DFT results

Calculations on PbCm2Br2 in P-3m1 with r2SCAN+rVV10 yield an energy above the hull (EAH) of 53 meV/atom, an E_coh of 4.18 eV/atom, a density ρ of 8.68 g cm⁻³, a total magnetic moment of 0.00 μB per formula unit and a ΔHf (incl. SOC) of -1.303 eV/atom. Calculations on CsHgSnS3 in C2/m with r2SCAN+rVV10 yield an energy above the hull (EAH) of 73 meV/atom, an E_coh of 3.05 eV/atom, a density ρ of 4.94 g cm⁻³ and a ΔHf (incl. SOC) of -0.685 eV/atom. With r2SCAN+rVV10, we obtain for Rb2YUTe4 in P2/m an energy above the hull (EAH) of 3 meV/atom, an E_coh of 4.20 eV/atom, a density ρ of 5.51 g cm⁻³ and a ΔHf (incl. SOC) of -1.428 eV/atom. With r2SCAN meta-GGA, we obtain for Ba(OH)F in Pmn21 an energy above the hull (EAH) of 60 meV/atom, an E_coh of 4.74 eV/atom and a density ρ of 4.12 g cm⁻³. Calculations on OsCl3 (osmium trichloride) in R-3m with r2SCAN+rVV10 yield an energy above the hull (EAH) of 39 meV/atom, an E_coh of 3.73 eV/atom, a density ρ of 5.03 g cm⁻³ and a ΔHf (incl. SOC) of -0.602 eV/atom. In the lab, OsCl3 (phase not stated) shows a density of 5.3 g/cm³ and a formation enthalpy of -190.4 kJ/mol, or -0.4933 eV/atom (298 K). Calculations on Ba3ScMo2O9 in Cm with r2SCAN+U yield an energy above the hull (EAH) of 0.0 meV/atom and a density ρ of 6.39 g cm⁻³. Calculations on Cs2Rb2ZnBi2 in R-3m with r2SCAN+rVV10 yield an energy above the hull (EAH) of 16 meV/atom, an E_coh of 1.91 eV/atom, a density ρ of 4.25 g cm⁻³ and a ΔHf (incl. SOC) of -0.475 eV/atom. Calculations on C13H8BrClFNO in P-1 with r2SCAN+rVV10 yield an energy above the hull (EAH) of 312 meV/atom, an E_coh of 5.15 eV/atom and a density ρ of 1.86 g cm⁻³. Calculations on Rb4PdP2S8 in P-1 with r2SCAN+rVV10 yield an energy above the hull (EAH) of 0.0 meV/atom, an E_coh of 3.64 eV/atom and a density ρ of 3.11 g cm⁻³. With r2SCAN+rVV10, we obtain for RbAg2TaS4 in Ama2 an energy above the hull (EAH) of 13 meV/atom, an E_coh of 4.35 eV/atom, a density ρ of 4.67 g cm⁻³ and a ΔHf (incl. SOC) of -0.868 eV/atom. Calculations on K2SnTeSe2 in P-1 with r2SCAN+rVV10 yield an energy above the hull (EAH) of 33 meV/atom, an E_coh of 3.15 eV/atom, a density ρ of 3.88 g cm⁻³ and a ΔHf (incl. SOC) of -0.946 eV/atom. Calculations on Rb2WBr5Cl in Fmm2 with r2SCAN+U+rVV10 yield an energy above the hull (EAH) of 1 meV/atom and a density ρ of 4.66 g cm⁻³. Calculations on Fe10OF19 in P1 with r2SCAN+U yield an energy above the hull (EAH) of 15 meV/atom and a density ρ of 4.28 g cm⁻³. With r2SCAN+rVV10, we obtain for Na2AgPbCl8 in P-1 an energy above the hull (EAH) of 59 meV/atom, an E_coh of 2.79 eV/atom, a density ρ of 3.49 g cm⁻³ and a ΔHf (incl. SOC) of -1.183 eV/atom. Calculations on Cs2RbIrO6 in Fm-3m with r2SCAN meta-GGA yield an energy above the hull (EAH) of 66 meV/atom, an E_coh of 3.75 eV/atom, a density ρ of 5.50 g cm⁻³ and a ΔHf (incl. SOC) of -1.125 eV/atom. Calculations on Hg2SeIBr in C2/m with r2SCAN+rVV10 yield an energy above the hull (EAH) of 52 meV/atom, an E_coh of 1.78 eV/atom, a density ρ of 7.00 g cm⁻³ and a ΔHf (incl. SOC) of -0.356 eV/atom.